Calculated properties

With TM, we obtain for monoclinic C<sub>3</sub>H<sub>9</sub>ClSi in No. 11 an electron effective mass of 0.56 m_e.
Calculations on orthorhombic Cl<sub>2</sub>Cs<sub>5</sub>PS<sub>4</sub> in No. 38 with r²SCAN+rVV10 yield an electron effective mass of 1.20 m_e.
With GLLB-SC, we obtain for triclinic Ga<sub>2</sub>Se<sub>2</sub>Te in No. 1 (biaxial ε<sub>∥</sub> = -2.4%, (001) plane) (remark: doubtful) an electron effective mass of 0.30 m_e.
Calculations on C32H36Br2N4 in P-1 with r²SCAN+rVV10 yield an electron effective mass of 3.00 m_e.
With DFT (LDA), we obtain for SrZrSO6 in P312, No. 149 an electron effective mass of 0.60 m_e.
Calculations on triclinic Ag<sub>2</sub>HK<sub>3</sub>O<sub>14</sub>P<sub>4</sub> in No. 2 with DFT-r2SCAN yield an electron effective mass of 3.30 m_e.
With DFT-r2SCAN, we obtain for CaCuF6 in C2/m an electron effective mass of 4.40 m_e.
With DFT-r2SCAN, we obtain for trigonal NiO<sub>6</sub>PtSr<sub>2</sub> in No. 164 an electron effective mass of 1.23 m_e.